CrMoPt8 (P4/m, tetragonal) by r2SCAN+rVV10 => cell volume 149.3 Å³, number of formula units Z 1
Sr2Pt3AgSb4 (P-4m2, tetragonal) by r2SCAN => cell volume 239.0 Å³, number of atoms in the cell 10, volume per atom 23.90 Å³
NaTaMoO6 (R3, rhombohedral) by r2SCAN => cell volume (hexagonal axes) 341.8 Å³, number of atoms in the cell 27
Cd2SnSiAs2Sb2 (P1, triclinic) by PBEsol => cell volume 228.6 Å³, number of formula units Z 1